According to r2SCAN+rVV10 with HSE06 band edges, hydrogen in an interstitial position (Hᵢ) in monoclinic As₂Se₃ (P2₁/c) has a ZPL (e⁻ capture at q = 0) of 1.20 eV, a Franck–Condon relaxation energy on electron trapping by the 0 charge state of 0.38 eV, an average phonon energy for electron capture in charge state 0 of 60 meV, a classical ΔEb for nonradiative electron capture at charge 0 of 0.45 eV, an emission maximum assuming radiative electron capture by a center of charge 0 of 0.82 eV and a FWHM at 300 K of the luminescence from electron capture by a centre of charge 0 of 0.39 eV.

At the r2SCAN+rVV10 with HSE06 band edges level, a fluorine-for-sulfur substitution (F_{S}) in stibnite Sb₂S₃ (Pnma) (4c site (0.38, 0.25, 0.56)) (remark: further charges may be stable) shows a zero-phonon line for hole capture in charge state -1 of 1.27 eV, a lattice relaxation energy for hole capture by the -1 charge state of 0.74 eV, an average vibrational quantum for hole capture by a center of charge -1 of 14 meV, a Huang–Rhys factor S (lower bound, hole capture, q = -1) of 53.8, a classical barrier for nonradiative hole capture in charge state -1 of 0.10 eV and a luminescence peak if a centre of charge -1 captures a hole radiatively of 0.53 eV.

According to r2SCAN with HSE06 band edges, a chlorine-for-oxygen substitution (Cl_{O}) in brannerite-type MgV₂O₆ (C2/m) (lattice site 4i, frac. coords [0.35, 0, 0.89]) has a zero-phonon line for hole capture in charge state 0 of 2.65 eV, a lattice relaxation energy for hole capture by the 0 charge state of 0.48 eV, an average vibrational quantum for hole capture by a center of charge 0 of 92 meV, a Huang–Rhys factor S (lower bound, hole capture, q = 0) of 5.2, a classical barrier for nonradiative hole capture in charge state 0 of 2.46 eV and a luminescence peak if a centre of charge 0 captures a hole radiatively of 2.17 eV.

According to r2SCAN with HSE06 band edges, Sn on Bi's site in LuBiO3 (C2/c) has a ZPL (e⁻ capture at q = 0) of 2.05 eV, a Franck–Condon relaxation energy on electron trapping by the 0 charge state of 1.26 eV, an average phonon energy for electron capture in charge state 0 of 45 meV, a lower bound to the Huang-Rhys S factor for electron capture at a centre in charge state 0 of 27.8, a classical ΔEb for nonradiative electron capture at charge 0 of 0.12 eV and an emission maximum assuming radiative electron capture by a center of charge 0 of 0.79 eV.

According to r2SCAN with HSE06 band edges, an antimony-for-germanium substitution (Sb_{Ge}) in monoclinic HfGe₂O₆ (C2/c) has a zero-phonon line for hole capture in charge state -1 of 3.63 eV, a lattice relaxation energy for hole capture by the -1 charge state of 1.38 eV, an average vibrational quantum for hole capture by a center of charge -1 of 58 meV, a Huang–Rhys factor S (lower bound, hole capture, q = -1) of 23.6 and a luminescence peak if a centre of charge -1 captures a hole radiatively of 2.25 eV.

At the r2SCAN with HSE06 band edges level, a carbon-for-oxygen substitution (C_{O}) in trigonal CsTa₃O₆(SeO₃)₂ (P-3m1) (lattice site 6i, frac. coords [0.49, 0.51, 0.82]) (remark: further charges may be stable) shows a zero-phonon line for hole capture in charge state +2 of 2.08 eV and a classical barrier for nonradiative hole capture in charge state +2 of 0.12 eV.

According to r2SCAN+rVV10 with HSE06 band edges, a tellurium antisite on the aluminum site (Te_{Al}) in tetragonal lithium aluminum telluride LiAlTe₂ (I-42d) has a ZPL (e⁻ capture at q = 0) of 1.57 eV, a Franck–Condon relaxation energy on electron trapping by the 0 charge state of 0.49 eV, an average phonon energy for electron capture in charge state 0 of 22 meV, a classical ΔEb for nonradiative electron capture at charge 0 of 0.60 eV, an emission maximum assuming radiative electron capture by a center of charge 0 of 1.08 eV and a FWHM at 300 K of the luminescence from electron capture by a centre of charge 0 of 0.39 eV.

At the r2SCAN with HSE06 band edges level, a gallium antisite on the copper site (Ga_{Cu}) in hexagonal silver copper gallium oxide AgCuGa₂O₄ (P-6m2) (remark: further charges may be stable) shows a ZPL (e⁻ capture at q = +2) of 1.03 eV, a Franck–Condon relaxation energy on electron trapping by the +2 charge state of 0.29 eV, an average phonon energy for electron capture in charge state +2 of 67 meV, a lower bound to the Huang-Rhys S factor for electron capture at a centre in charge state +2 of 4.3, a classical ΔEb for nonradiative electron capture at charge +2 of 0.47 eV and an emission maximum assuming radiative electron capture by a center of charge +2 of 0.74 eV.

At the r2SCAN with HSE06 band edges level, Ge vacancy in chalcopyrite CdGeP2 (I-42d) (remark: further charges may be stable) shows a ZPL (e⁻ capture at q = +2) of 1.31 eV, a Franck–Condon relaxation energy on electron trapping by the +2 charge state of 0.37 eV, an emission maximum assuming radiative electron capture by a center of charge +2 of 0.93 eV and a FWHM at 300 K of the luminescence from electron capture by a centre of charge +2 of 0.34 eV.

At the r2SCAN with HSE06 band edges level, Mg on Y's site in KY3F10 (Fm-3m) shows a ZPL (e⁻ capture at q = 0) of 6.02 eV, a Franck–Condon relaxation energy on electron trapping by the 0 charge state of 2.80 eV, an average phonon energy for electron capture in charge state 0 of 54 meV, a lower bound to the Huang-Rhys S factor for electron capture at a centre in charge state 0 of 52.0, a classical ΔEb for nonradiative electron capture at charge 0 of 0.92 eV and an emission maximum assuming radiative electron capture by a center of charge 0 of 3.22 eV.

At the r2SCAN with HSE06 band edges level, Si vacancy in BaSi2O2N2 (Pbcn) shows a ZPL (e⁻ capture at q = +1) of 2.69 eV, a Franck–Condon relaxation energy on electron trapping by the +1 charge state of 1.73 eV, an average phonon energy for electron capture in charge state +1 of 82 meV, a lower bound to the Huang-Rhys S factor for electron capture at a centre in charge state +1 of 21.1, a classical ΔEb for nonradiative electron capture at charge +1 of 0.13 eV and an emission maximum assuming radiative electron capture by a center of charge +1 of 0.96 eV.

At the r2SCAN with HSE06 band edges level, an aluminum-for-titanium substitution (Al_{Ti}) in monoclinic titanium tin oxide TiSnO₄ (Cm) (2a (0, 0, 0)) shows a ZPL (e⁻ capture at q = 0) of 2.89 eV, a Franck–Condon relaxation energy on electron trapping by the 0 charge state of 1.17 eV, an average phonon energy for electron capture in charge state 0 of 56 meV, a lower bound to the Huang-Rhys S factor for electron capture at a centre in charge state 0 of 20.9, a classical ΔEb for nonradiative electron capture at charge 0 of 0.63 eV and an emission maximum assuming radiative electron capture by a center of charge 0 of 1.72 eV.

At the r2SCAN with HSE06 band edges level, a sulfur-for-fluorine substitution (S_{F}) in monoclinic yttrium tin fluoride YSnF₇ (P2₁/c) (4e site (0.02, 0.74, 0.95)) (remark: further charges may be stable) shows a zero-phonon line for hole capture in charge state -1 of 4.96 eV, a lattice relaxation energy for hole capture by the -1 charge state of 1.48 eV, an average vibrational quantum for hole capture by a center of charge -1 of 42 meV, a Huang–Rhys factor S (lower bound, hole capture, q = -1) of 35.1 and a luminescence peak if a centre of charge -1 captures a hole radiatively of 3.48 eV.

At the r2SCAN with HSE06 band edges level, an arsenic vacancy defect (Vac_{As}) in monoclinic Zn₂Sn₂AsP₃ (C2) shows a ZPL (e⁻ capture at q = +1) of 0.81 eV, a Franck–Condon relaxation energy on electron trapping by the +1 charge state of 0.14 eV, an average phonon energy for electron capture in charge state +1 of 26 meV, a lower bound to the Huang-Rhys S factor for electron capture at a centre in charge state +1 of 5.5, a classical ΔEb for nonradiative electron capture at charge +1 of 0.77 eV and an emission maximum assuming radiative electron capture by a center of charge +1 of 0.66 eV.

At the r2SCAN with HSE06 band edges level, a nitrogen-for-oxygen substitution (N_{O}) in orthorhombic PtP₂O₆ (Pmna) (4g site at (0.25, 0.35, 0.25)) (remark: further charges may be stable) shows a ZPL (e⁻ capture at q = 0) of 3.04 eV, a Franck–Condon relaxation energy on electron trapping by the 0 charge state of 0.62 eV, an average phonon energy for electron capture in charge state 0 of 115 meV, a lower bound to the Huang-Rhys S factor for electron capture at a centre in charge state 0 of 5.4, a classical ΔEb for nonradiative electron capture at charge 0 of 2.35 eV and an emission maximum assuming radiative electron capture by a center of charge 0 of 2.42 eV.

At the r2SCAN with HSE06 band edges level, a lithium-for-magnesium substitution (Li_{Mg}) in orthorhombic Mg₂GeSe₄ (Pnma) (4c site (0.23, 0.25, 0.5)) shows a ZPL (e⁻ capture at q = 0) of 2.03 eV, a Franck–Condon relaxation energy on electron trapping by the 0 charge state of 0.43 eV, an average phonon energy for electron capture in charge state 0 of 27 meV, a lower bound to the Huang-Rhys S factor for electron capture at a centre in charge state 0 of 15.9, a classical ΔEb for nonradiative electron capture at charge 0 of 1.51 eV and an emission maximum assuming radiative electron capture by a center of charge 0 of 1.60 eV.